Computed values

| compound | space group | functional | remark | net moment per formula unit [μB] |
|---|---|---|---|---|
| SnHf2O6 | No. 13 | r2SCAN | - | 0.00 |
| Cr8FeCo2CuS16 | No. 160 | r2SCAN | - | 13.00 |
| galena (PbS) | No. 225 | r2SCAN+rVV10 | - | 0.00 |
| SnCdCs2Te4 | No. 70 | r2SCAN+rVV10 | - | 0.00 |
| SnBa3Se3S | No. 160 | r2SCAN | - | 0.00 |
| SrNiC2N2 | No. 166 | r2SCAN | - | 0.00 |
| Zn9Ni3Tm | No. 12 | r2SCAN | 4f moments left out | 0.00 |
| Rh2VTa | No. 123 | r2SCAN | - | 0.00 |
| Tc2MnO6 | No. 162 | r2SCAN | - | 0.00 |
| SnZnLi2Te4 | No. 121 | r2SCAN+rVV10 | - | 0.00 |
| Fe2SrAs2 | No. 139 | r2SCAN | - | 0.00 |
| Cr2K3RbF12 | No. 115 | PBE+U | another spin order may be lower | 4.00 |
| Be2La2O5 | No. 46 | r2SCAN | - | 0.00 |
| RhCoLa | No. 74 | r2SCAN | not the ground state | 1.49 |
| HfFe6Sn6 | P6/mmm | PBEsol | not the ground state | 12.51 |
| Fe2Ge3 | No. 116 | PBE0 | - | 0.00 |
| GaVMn2 | No. 225 | r2SCAN | - | 4.4 |
| AlPtSc | No. 62 | PBE | - | 0.00 |
| Ni8Co | No. 139 | LDA | - | 6.46 |
| Zr4Sc3CsN8 | No. 166 | r2SCAN+rVV10 | - | 0.00 |
| Ca4BiO10B3 | No. 8 | r2SCAN | - | 0.00 |
| IrNiCu | P3m1 | r2SCAN | another spin order may be lower | 1.10 |
| PdO2 | No. 164 | optB86b-vdW | - | 0.00 |
| Ga4Zn4Ca7 | No. 71 | r2SCAN+rVV10 | - | 0.00 |
| 1T-VSe2 | - | optB88-vdW | - | 0.68 |
| Ru3CoY2 | No. 166 | r2SCAN | - | 0.82 |
| Pd5Ba7 | No. 12 | r2SCAN | - | 0.00 |
| SnGe7F32 | I-43m | optB86b-vdW | - | 0.00 |
| IrNi7 | Fm-3m | LDA (VWN) | - | 3.71 |
| Mn3O5 | P2/c | r2SCAN+U | - | 11.00 |
| La2Mo2Te5 | P4/mmm | r2SCAN+rVV10 | - | 0.00 |
| Os5CeB3 | No. 6 | r2SCAN | - | 0.00 |